Calculated properties

compound & space group & system & theory & result \\
\hline
TiSnPtS$_6$ & #163 & on the lattice of HfSnPtS6 & r2SCAN+rVV10 & mean nearest-neighbour distance 2.430 Å; average distance from the Ti site to its 6 nearest neighbors 2.472 Å \\
uranium trisilicide & #221 & +1.5% biaxial strain in the (001) plane, other dimensions held & r²SCAN & mean nearest-neighbour distance 2.855 Å; shortest center-to-vertex distance in the U coordination polyhedron 2.855 Å; d$_{max}$ from U to its first coordination shell 2.876 Å \\
TlPN$_2$ & #227 & on the lattice of CsPN2 & HSE06 & mean nearest-neighbour distance 2.020 Å; average distance from the Tl site to its 20 nearest neighbors 3.204 Å \\
Pb$_3$SeTe$_2$ (100) & #59 & 8.9 Å film & r²SCAN & mean nearest-neighbour distance 2.953 Å; slab thickness between the outermost nuclei 7.191 Å; minimum atomic pair distance r$_{min}$ 2.837 Å \\
Ti$_3$Ru$_2$Cu & #123 & +2.4% uniaxial strain along [001], other dimensions held & r²SCAN & mean nearest-neighbour distance 2.668 Å; shortest center-to-vertex distance in the Ti coordination polyhedron 2.659 Å; d$_{max}$ from Ti to its first coordination shell 2.694 Å \\
Na$_2$BrI & - & sheet & r²SCAN & mean nearest-neighbour distance 2.914 Å; separation of the outermost nuclei along the surface normal 3.429 Å; a 5.055 Å; average distance from the Na site to its 7 nearest neighbors 3.378 Å \\
Au$_2$PbSb & #123 & on the lattice of Au2SnSb & r²SCAN & mean nearest-neighbour distance 2.848 Å; average distance from the Pb site to its 6 nearest neighbors 2.849 Å \\
Ca1 Mn1 P2 W1 & I-4m2, tetragonal & +2% uniaxial strain along [100], other dimensions held & PBEsol & mean nearest-neighbour distance 2.513 Å; shortest center-to-vertex distance in the W coordination polyhedron 2.372 Å; d$_{max}$ from W to its first coordination shell 2.381 Å \\
YMnSiN (100) & #129 & 3.6 Å film & PBEsol & mean nearest-neighbour distance 2.007 Å; slab thickness between the outermost nuclei 2.365 Å; minimum atomic pair distance r$_{min}$ 1.771 Å \\
Ra$_2$AsI (11-20) & #166 & 7.4 Å film & HSE06 & mean nearest-neighbour distance 3.334 Å; slab thickness between the outermost nuclei 4.985 Å; minimum atomic pair distance r$_{min}$ 3.138 Å \\
V$_5$Si & #166 & on the lattice of Ti5Si & PBEsol & mean nearest-neighbour distance 2.658 Å; average distance from the V site to the atoms in its nearest-neighbour shell 2.840 Å \\
AgInSn & C2/m & +2% uniaxial strain along [001], other dimensions held & r²SCAN & mean nearest-neighbour distance 2.847 Å; shortest center-to-vertex distance in the Ag coordination polyhedron 2.811 Å; d$_{max}$ from Ag to its first coordination shell 2.961 Å \\